Calculated properties

According to HSE06, monoclinic Ag2 Al2 S3 Se1 (C2/m, No. 12) (on the lattice of In2Al2SeS3) has a calculated minimum direct energy gap of 3.170 eV.

According to r2SCAN, C14 SrMg₂ has an electron-phonon coupling strength of 0.24, a proportion of the total e-ph coupling strength λ carried by the three lowest-lying branches of 15 %, a superconducting critical temperature Tc of 0.00 K, an anisotropic superconducting transition temperature of 0.00 K, an electronic specific heat coefficient γ including electron-phonon enhancement of 5.4 mJ/(K² mol of formula units) and a total density of states at EF (spin up + spin down) of 0.61 per eV per atom.

According to PET-MAD-S 1.6 (machine-learned potential), monoclinic Ag1 Bi2 Cl1 Se3 (P2₁/m, No. 11) has a ΔHf of -0.52 eV per atom.

According to PBEsol, cubic Ba3 Ca1 (Fm3̄m, No. 225) (remark: doubtful) has a ⟨vF⟩ of 2.094 10⁵ m/s.

At the r2SCAN level, CsRb2MgF5 (Immm) shows an energy above the convex hull of 12 meV/atom, a cohesive energy of 4.16 eV per atom and a crystallographic density Dx of 4.20 g/cc.

At the r²SCAN+U level, the (010) surface plane of monoclinic Mn1 O3 Si1 (C2/c, No. 15) (MnO₂-terminated, with Mn beneath, from the bulk band edges) shows a VBM depth below vacuum of 5.90 eV.

At the r²SCAN+rVV10 level, monoclinic Au1 Ba6 I3 Se2 (C2/m, No. 12) shows a magnitude of ms(Au) with SOC of 0.19 μB.

According to r2SCAN, orthorhombic Al1 Hf3 N1 (Cmcm, No. 63) has a Hf 5d partial density of states at the Fermi level per eV per Hf atom of 0.65, an Al 3p partial density of states at the Fermi level per eV per Al atom of 0.15 and a N 2p partial density of states at the Fermi level per eV per N atom of 0.053.